Calculated properties

At the DFT (LDA) level, tetragonal MoAl$_2$ (space group I4/mmm, no. 139) (remark: without LO-TO splitting) shows a highest optical phonon frequency at Γ of 325 cm-1.
At the r2SCAN+U level, BaNiF5 (space group P212121) (remark: without LO-TO splitting) shows a highest optical phonon frequency at Γ of 637 cm-1.